First-principles data

DFT (PBEsol) predicts that Ta3Mn [Cmmm] has a conventional cell volume of 127.3 Å³, a number of atoms in the cell of 8 and a volume per atom of 15.91 Å³.

r²SCAN+rVV10 gives CsScO2 [P21/m] a cell volume V (Z = 6) of 399.8 Å³.

DFT (PBEsol) predicts that Hf4InGaC2 [R-3m] has a unit-cell volume (hexagonal axes) of 396.3 Å³ and a number of atoms in the cell of 24.

r²SCAN+U predicts that Fe3GaO6 [R32] has a conventional cell volume (hexagonal axes, Z = 24) of 2405 Å³.

DFT-LDA predicts that TaPBr [P-6m2] has a conventional cell volume of 112.0 Å³ and a number of formula units Z of 2.

r²SCAN+D3(BJ)+SOC predicts that UBC [Cmcm] has a unit cell volume of 140.4 Å³ and a number of formula units Z of 4.

PET-OMAD-S (machine-learned potential) gives YNiC2 [Amm2] a volume of the conventional unit cell (8 atoms) of 94.86 Å³.

r2SCAN meta-GGA predicts that TaMo5Pt2 [P-4m2] has a unit cell volume of 126.4 Å³ and a number of formula units Z of 1.

r²SCAN+rVV10 gives Sc7Ge2Te2 [Imm2] a volume of the conventional unit cell of 487.6 Å³ and a number of atoms in the cell of 22.

DFT (PBEsol) gives Ca2TeSe [P4/mmm] a unit cell volume (4 atoms) of 113.3 Å³.

r2SCAN meta-GGA predicts that LuAuTe2 [R-3m] has a cell volume (hexagonal axes, 12 atoms) of 334.5 Å³.

r2SCAN meta-GGA gives Sc4AlRu3 [Im-3m] a volume of the unit cell of 271.2 Å³ and a number of formula units Z of 2.

PET-MAD-S 1.6 (machine-learned potential) gives GeGa2Te4 [R-3m] a unit-cell volume (hexagonal axes) of 566.7 Å³ and a number of formula units Z of 3.

HSE06 hybrid DFT gives Ni5S [C2/m] (remark: doubtful: a missing or small moment may come from starting with too little spin, or none) a unit cell volume of 127.8 Å³ and a number of formula units Z of 2.

DFT (PBEsol) predicts that CeCoAs2 [P4/nmm] has a volume of the conventional unit cell (8 atoms) of 145.0 Å³ and a volume per atom of 18.13 Å³.

MACE-MPA-0 (machine-learned potential) predicts that MoSi3C4 [Fmm2] has a volume of the unit cell of 361.3 Å³ and a number of formula units Z of 4.